Mg$_3$VO$_4$ (space group No. 221) was studied in r2SCAN+U, where its G equals 128 GPa, its Young modulus equals 307 GPa, its Poisson's ratio (μ) equals 0.20, its density equals 4.08 g/cm3, its inverse volume compressibility equals 172 GPa and its elastic anisotropy (universal index) equals 0.00. Within r2SCAN+rVV10, Rb$_2$Mn$_3$Se$_4$ (space group No. 72) is found to have a G of 15.9 GPa, a Young modulus of 40.2 GPa, a Poisson's ratio (μ) of 0.26, a density of 4.44 g/cm3, an inverse volume compressibility of 27.9 GPa and an elastic anisotropy (universal index) of 0.09.